First-principles data

| compound | space group | method | ratio of the best direction's lattice thermal conductivity to the worst's at 300 K by the Boltzmann equation in r2SCAN | lattice thermal conductivity in its worst direction at 300 K by the Boltzmann equation in r2SCAN [W/(m K)] | mean width of the phonons, as a share of their frequency, in r2SCAN with dispersion forces at 300 K [%] | mean lattice thermal conductivity at 300 K by the Boltzmann equation in r2SCAN [W/(m K)] |
|---|---|---|---|---|---|---|
| cadmium zinc sulfide (CdZnS2) | P-4m2 | Boltzmann equation in r2SCAN+rVV10 | 1.12 | 12.44 | 0.9 | 13.48 |